RaBrF (P4/nmm) / r2SCAN+rVV10 / electron mass (in the ab plane) 0.39 m_e / electron mass (along c) 0.70 m_e
Fr2NiI5 (I4mm) / r2SCAN+U+rVV10 / electron mass (in the ab plane) 1.1 m_e / electron mass (along c) 12 m_e
HgU2I6 (P-31m) / r2SCAN+rVV10 / electron mass (in the ab plane) 3.9 m_e / electron mass (along c) 7.6 m_e
CsCu2SnCl8 (P-1) / r2SCAN+rVV10 / electron mass (at 13° from [10−1]) 37 m_e
C32H30N4O4 (P-1) / r2SCAN+rVV10 / electron mass (at 5° from a) 8.3 m_e / electron mass (at 15° from [01−1]) 20 m_e / electron mass (at 21° from the normal to the ac plane) 42 m_e
Ca5MnP4 (Cm) / r²SCAN / electron mass (along b) 0.84 m_e / electron mass (at 11° from [101]) 2.9 m_e / electron mass (at 32° from [10−1]) 7.7 m_e
Y2(CN2)NI (Cmmm) / r²SCAN / electron mass (along b) 0.44 m_e / electron mass (along c) 0.73 m_e / electron mass (along a) 1.3 m_e
Rb2HfBr2F4 (I4/mmm) / r2SCAN+rVV10 / electron mass (in the ab plane) 25 m_e / electron mass (along c) 2.5 m_e
Cs3Ba4(CO3)3F5 (P63mc) / r²SCAN / electron mass (in the ab plane) 1.4 m_e / electron mass (along c) 2.7 m_e
RaFeF6 (C2/m) / r2SCAN+U / electron mass (at 18° from a) 1.4 m_e / electron mass (along b) 5.5 m_e / electron mass (at 18° from the normal to the ab plane) 7.1 m_e
Cs2LiIrBr6 (P-3m1) / r2SCAN+rVV10 / electron mass (in the ab plane) 0.89 m_e / electron mass (along c) 14 m_e
RbCmSe2 (R-3m) / r2SCAN+rVV10 / electron mass (in the ab plane) 0.58 m_e / electron mass (along c) 0.87 m_e
Na6Be2O5 (P42/mnm) / r²SCAN / electron mass (in the ab plane) 0.42 m_e / electron mass (along c) 0.52 m_e
NaInGeSe4 (I-4) / r2SCAN+rVV10 / electron mass (in the ab plane) 0.26 m_e / electron mass (along c) 0.34 m_e
Cs2SnF6 (P-3m1) / r²SCAN / electron mass (in the ab plane) 0.67 m_e / electron mass (along c) 0.69 m_e
β-Co2SiO4 / r2SCAN+U / electron mass (along a) 5.6 m_e / electron mass (along c) 26 m_e
CsRbAgP (Ama2) / r2SCAN+rVV10 / electron mass (along a) 0.40 m_e / electron mass (along c) 0.60 m_e / electron mass (along b) 0.78 m_e
C9H9BrN2O4 (P-1) / r2SCAN+rVV10 / electron mass (at 3° from c) 4.2 m_e / electron mass (at 4° from the normal to the bc plane) 18 m_e
CuInZrS3 (P21/m) / r²SCAN / electron mass (along b) 0.43 m_e / electron mass (at 9° from a) 1.5 m_e / electron mass (at 9° from the normal to the ab plane) 11 m_e
La2(SeO3)3 (P-1) / r²SCAN / electron mass (at 9° from [111]) 2.9 m_e / electron mass (at 15° from [10−1]) 4.5 m_e / electron mass (at 12° from [1−10]) 5.7 m_e
K2LaPuS4 (P2/m) / r2SCAN+rVV10 / electron mass (along b) 3.3 m_e / electron mass (at 7° from the normal to the bc plane) 39 m_e
AcPtI (P-3m1) / r2SCAN+rVV10 / electron mass (in the ab plane) 0.73 m_e / electron mass (along c) 2.3 m_e
C14H36Cd2Cl8N6 (P-1) / r2SCAN+rVV10 / electron mass (at 22° from a) 1.4 m_e / electron mass (at 13° from [1−11]) 1.8 m_e / electron mass (at 18° from [011]) 3.6 m_e
KHgAlF6 (P-31c) / r²SCAN / electron mass (in the ab plane) 0.76 m_e / electron mass (along c) 1.2 m_e
CsRb5Br6 (C2/m) / r2SCAN+rVV10 / electron mass (at 3° from the normal to the ab plane) 0.38 m_e / electron mass (across that direction) 0.39 m_e
orthorhombic LaCrO3 / r2SCAN+U / electron mass (along b) 0.74 m_e / electron mass (along c) 1.3 m_e / electron mass (along a) 1.4 m_e
NaAgCaCl4 (Imma) / r2SCAN+rVV10 / electron mass (along b) 0.43 m_e / electron mass (along c) 0.44 m_e / electron mass (along a) 0.45 m_e
Na2GeBr4 (Pbam) / r2SCAN+rVV10 / electron mass (along c) 0.28 m_e / electron mass (along a) 0.95 m_e / electron mass (along b) 2.3 m_e
RbSnClF2 (Cm) / r2SCAN+rVV10 / electron mass (along c) 0.34 m_e / electron mass (along b) 1.7 m_e / electron mass (normal to the bc plane) 1.9 m_e
Na2CuSnSe4 (I-4) / r2SCAN+rVV10 / electron mass (in the ab plane) 2.2 m_e / electron mass (along c) 1.6 m_e
Li4FeW3O12 (P2) / r2SCAN+U / electron mass (along b) 1.9 m_e / electron mass (at 10° from [10−1]) 2.2 m_e / electron mass (at 10° from [101]) 5.3 m_e
NpV2O6 (C2/m) / r2SCAN+U / electron mass (at 5° from the normal to the ab plane) 3.6 m_e / electron mass (at 5° from a) 8.9 m_e / electron mass (along b) 13 m_e